DFT results

At the r²SCAN level, Zn5In (C2/m) shows a shear modulus of 16.4 GPa, a Young's modulus of 44.4 GPa, a Poisson ratio of 0.36, a density of 7.13 g/cm³, a hydrostatic bulk modulus of 37.6 GPa and a universal anisotropy index of 10. At the r2SCAN+U+rVV10 level, VRbSbI₆ (#149) shows a sizes of spin moments (with spin-orbit coupling, V) of 2.68 μB. At the r²SCAN level, the (110) surface of TiW4B6 (Cmmm) (ending in half a plane of B over Ti and, on the other side, ending in half a plane of B over W, B and W) shows a mean surface energy of 3.55 J/m² and a mean tensile surface stress averaged over directions of 4.0 N/m. According to r²SCAN, Ti2V4C3S3 (C2/c) has a mean Bader charge (Ti) of 1.67 e, a mean Bader charge (V) of 1.43 e, a mean Bader charge (C) of -1.84 e and a mean Bader charge (S) of -1.19 e. At the r2SCAN+rVV10 level, zinc telluride (ZnTe) (#181) shows an isochoric specific heat at 298 K of 0.250 J/(g K). According to HSE, Zn3AsI3 (Pmm2) has a computed least direct gap of 2.55 eV. According to r2SCAN+rVV10, MnLiF₄(010) (#14) (4.6 Å thick film) has a surface ionization energy of 7.84 eV. At the TASK level, GdOF (P4/nmm) shows a largest spin moment on one atom of 6.756 μB. At the r2SCAN+rVV10 level, La₄O (#221) shows a computed band gap of 0.00 eV. At the r²SCAN level, Ca2MnTaO6 (P21/m) shows a net magnetic moment of 0.00 μB per atom. At the r2SCAN+rVV10 level, C20H20F4N8O10 (P-1) shows a hole mass (at 19° from the normal to the bc plane) of 9.2 m_e, a hole mass (at 19° from [01−1]) of 12 m_e and a hole mass (at 10° from [1−1−1]) of 33 m_e. According to GGA-PBEsol, Zn₅Cd₃S₆Se₂ (#156) has a lowest optical phonon at the zone centre (negative if imaginary) of 21.30 cm⁻¹. According to r²SCAN, FeAlO3 (R3c) has a largest altermagnetic splitting of 0.18 eV and a lead of the best altermagnetic order over the best other of 66.6 meV per magnetic atom. At the r2SCAN+rVV10 level, C24H24N2O2 (P-1) shows a mean electron effective mass of 2.60 electron masses. According to the study of adsorption in HSE06+D4 (starting from r2SCAN's structures), CoMgGe₂O₆(110) (#15) has an adsorption energy of H by HSE06+D4 of 0.89 eV. At the r2SCAN+rVV10 level, C₆H₁₅CdN₉O₃ (#9) shows a field gradient Vzz (Cd) of -12.1 ×10²¹ V/m² and a field gradient's asymmetry (Cd) of 0.88. At the HSE level, In₅N₂PAs₂ (#160) (under biaxial strain of +0.8% in the (0001) plane) shows a density of states within about 0.2 eV of the Fermi level of 0.064 states/eV per atom, an energy relative to the unstrained cell of 1.176 meV/atom and a mean in-plane stress, positive in tension of 1.071 GPa. At the a learned potential level, glassy Ga₀.₁₃As₀.₂₂S₀.₆₅ shows a density of 2.947 g/cm³, a number density of 38.258 atoms/nm³ and a mean coordination of 2.531. At the r2SCAN+rVV10 level, BaGeAs₂ (#15) shows a volume of 28.2 Å³ per atom. According to r2SCAN + spin-orbit coupling, holes in ZnSr₃O₄ (#65) has a Seebeck coefficient at 600 K (doping 1e+18 per cm³) of 790 μV/K, a Seebeck coefficient at 600 K (doping 1e+19 per cm³) of 592 μV/K, a Seebeck coefficient at 600 K (doping 1e+20 per cm³) of 396 μV/K and a Seebeck coefficient at 600 K (doping 1e+21 per cm³) of 210 μV/K. According to r2SCAN+rVV10, C₆H₅Br₃Se(010) (#15) (half a plane of Br termination above 2 Se, from the bulk band edges) has a surface electron affinity of 4.84 eV. According to r²SCAN, NiLu₂Si₆(111) (#12) (spin-paired calculation) has a surface energy of 1.55 J/m². According to r²SCAN, Al₅Pt₃La (#62) has an electrons per atom (filled shells, La 5d) of 2.2, a band centre from the Fermi level (filled shells, La 5d) of -2.68 eV, an electrons per atom (filled shells, La 4f) of 0.2, a band centre from the Fermi level (filled shells, La 4f) of -2.08 eV, an electrons per atom (filled shells, Pt 5d) of 9.0 and a band centre from the Fermi level (filled shells, Pt 5d) of -4.20 eV. According to r²SCAN, Ga₄Co₄La₃ (#217) has a bulk modulus of 79 GPa. At the r2SCAN+rVV10 level, RbGdCuTe3 (Cmcm) shows a sizes of spin moments (with spin-orbit coupling, Gd) of 7.00 μB and a net spin moment (with spin-orbit coupling) of 6.83 μB per formula unit. At the PET-MAD-S 1.6 (machine-learned potential) level, MgZn3Se4 (P-43m) shows a shear modulus (Hill average) of 26.20 GPa, a Young's modulus (Hill average) of 68.19 GPa, an elastic constant C11 of 79.37 GPa, an elastic constant C12 of 46.08 GPa, an elastic constant C44 of 35.52 GPa and a Poisson's ratio (Hill average) of 0.301. According to DSH, CdMgI₄ (#166) has a computed widest gap near the Fermi level of 4.303 eV and a computed gap between filled and empty levels of 4.303 eV. According to r2SCAN + spin-orbit coupling, CaPdP2O7 (Imma) (remark: The undoped crystal's own electrons and holes change the coefficient by 10 μV/K or more up to 10¹⁸ per cm³ at 600 K and up to 10¹⁹ at 900 K, and the second set's often at heavier doping and lower temperature too. Those values hang on the gap, and on giving electrons and holes the same relaxation time. r2SCAN usually makes a gap too narrow. HSE06 gives these bands a gap of 2.38 eV) has a undoped conductivity over relaxation time (a, 600 K) of 0.047 ×10¹⁸ per Ω m s, a undoped conductivity over relaxation time (a, 900 K) of 0.80 ×10¹⁸ per Ω m s, a undoped conductivity over relaxation time (b, 600 K) of 0.00028 ×10¹⁸ per Ω m s, a undoped conductivity over relaxation time (b, 900 K) of 0.0044 ×10¹⁸ per Ω m s, a undoped conductivity over relaxation time (c, 600 K) of 0.0026 ×10¹⁸ per Ω m s and a undoped conductivity over relaxation time (c, 900 K) of 0.029 ×10¹⁸ per Ω m s. According to r²SCAN, LiNbFeSi (F-43m) has a shear modulus of 114 GPa and a Young's modulus of 283 GPa. At the r²SCAN level, MgTa2O6 (P321) shows a static dielectric constant of 34.1. Measurements on MgTa2O6 (P42/mnm) find a static permittivity of 28 (ceramic, 298 K). At the r²SCAN level, W3IrB3 (Cmcm) shows a shear modulus of 178 GPa and a Young's modulus of 457 GPa. At the HISS level, chalcopyrite copper aluminum disulfide shows a computed smallest direct gap of 3.696 eV. In the lab, CuAlS2 (I-42d) shows a band gap of 3.4 eV.